First-principles data

According to r2SCAN, chalcopyrite ZnSiAs₂ has a unit cell volume of 343.2 Å³, a number of atoms in the cell of 16 and a volume per atom of 21.45 Å³.

At the r2SCAN level, Mo₇Ti₂₁N₃₀ in P3̄1m, No. 162 shows a unit cell volume of 566.7 Å³ and a number of atoms in the cell of 58.

At the r2SCAN level, InZn₅Pt₆ in Immm, No. 71 shows a unit cell volume (24 atoms) of 353.5 Å³.

At the HSE06 level, CuAgZr₄ in Cmmm, No. 65 shows a unit cell volume of 246.5 Å³ and a number of atoms in the cell of 12.

At the PBEsol level, rhombohedral FeLaO₃ shows a unit cell volume (hexagonal axes) of 354.0 Å³ and a number of atoms in the cell of 30.

At the r2SCAN+D4 level, chernovite-(Y) (YAsO₄) shows a unit cell volume of 312.2 Å³ and a number of formula units Z of 4.

At the GAM level, Ga₄In₂NP₄As in P1, No. 1 shows a unit cell volume of 257.6 Å³ and a number of atoms in the cell of 12.

At the r2SCAN level, CaLaIrCu in Amm2 shows a unit cell volume (Z = 2) of 188.2 Å³.

At the r2SCAN level, Al2GeS in I-42d shows a unit cell volume (16 atoms) of 349.3 Å³ and a volume per atom of 21.83 Å³.

According to MACE-MPA-0 (machine-learned potential), Be3ZnSTeSe2 in Cm has a unit cell volume of 313.7 Å³ and a number of atoms in the cell of 16.

According to PBE, TaNbC2 in Imma has a unit cell volume of 359.9 Å³, a number of atoms in the cell of 32 and a volume per atom of 11.25 Å³.

According to r2SCAN, LaZnGa2Ge in I4mm has a unit cell volume of 201.6 Å³ and a number of formula units Z of 2.

According to HSE06, GaNaP in C2/m, No. 12 has a unit cell volume of 258.4 Å³, a number of formula units Z of 4 and a volume per atom of 21.53 Å³.

At the PET-MAD-S 1.6 (machine-learned potential) level, Ag₄Hf₄Sc₃Y in Cm, No. 8 shows a unit cell volume of 512.3 Å³ and a number of formula units Z of 2.

At the MACE-MPA-0 (machine-learned potential) level, WAl₆O₁₂ in R3̄, No. 148 shows a unit cell volume (hexagonal axes) of 532.4 Å³, a number of formula units Z of 3 and a volume per atom of 9.340 Å³.

At the BEEF-vdW level, InGa4PSb4 in I-4 shows a unit cell volume of 591.2 Å³, a number of atoms in the cell of 20 and a volume per atom of 29.56 Å³.

At the r2SCAN level, Pb₂Na₃Cl₈ in P1̄, No. 2 shows a unit cell volume of 369.8 Å³ and a number of atoms in the cell of 13.

At the LDA level, D022 TiAl3 in I4/mmm shows a unit cell volume of 120.0 Å³ and a number of atoms in the cell of 8.

According to r2SCAN, strontianite (SrCO₃) has a unit cell volume of 258.2 Å³ and a number of atoms in the cell of 20.

According to HSE06, BeRb₄AsP in R3m, No. 160 has a unit cell volume (hexagonal axes) of 790.0 Å³ and a number of formula units Z of 3.

At the r2SCAN level, CuMn₄Hf₅ in P4/mmm, No. 123 shows a unit cell volume (10 atoms) of 167.2 Å³.

At the r2SCAN level, Ti₃Zr₂Hf₂ in C2/m, No. 12 shows a unit cell volume (14 atoms) of 285.2 Å³.

At the r2SCAN+U level, CoAgF₅ in C2/c, No. 15 shows a unit cell volume (28 atoms) of 383.0 Å³.

According to r2SCAN, In₂AuAgTe₄ in P4̄2m, No. 111 has a unit cell volume (Z = 2) of 554.7 Å³.

According to r2SCAN+rVV10, PdMgBr₆ in Fdd2, No. 43 has a unit cell volume (Z = 8) of 1766 Å³ and a volume per atom of 27.59 Å³.

According to LDA, CuCo₃MoTa in R3m, No. 160 (remark: doubtful) has a unit cell volume (hexagonal axes, 18 atoms) of 212.8 Å³.

According to PBEsol, Be2Hg2ZnTe5 in I-4m2 has a unit cell volume of 558.3 Å³ and a number of formula units Z of 2.

According to r2SCAN+D4, CuLi₄Br₅ in R3m, No. 160 has a unit cell volume (hexagonal axes, 30 atoms) of 721.5 Å³.

At the r2SCAN level, Zn₄PdBa₅ in P1̄, No. 2 shows a unit cell volume (Z = 2) of 688.2 Å³.

At the PBEsol level, Ga₂AgCuSe₄ in P1, No. 1 shows a unit cell volume of 370.0 Å³ and a number of atoms in the cell of 16.

According to HSE06, SnZn₂Se₂S₂ in C2, No. 5 has a unit cell volume of 344.7 Å³, a number of formula units Z of 2 and a volume per atom of 24.62 Å³.

According to PBE, CoPdCaAs₂ in I4̄m2, No. 119 has a unit cell volume of 180.8 Å³, a number of atoms in the cell of 10 and a volume per atom of 18.08 Å³.